According to DFT (r2SCAN), La2Pd3GaSn4 (P-4m2) has a 400–700 nm absorption cross section per volume of a sphere in water in the small-particle limit of 17 μm²/μm³ and a 700–1350 nm absorption cross section per volume of a sphere in water in the small-particle limit of 6.4 μm²/μm³.

At the r²SCAN+U ΔSCF, scaled to measurement level, BaAl2O(BO3)2 (R32) shows an est. first 4f-to-5d transition energy of Ce(III) in absorption of 4.26 eV.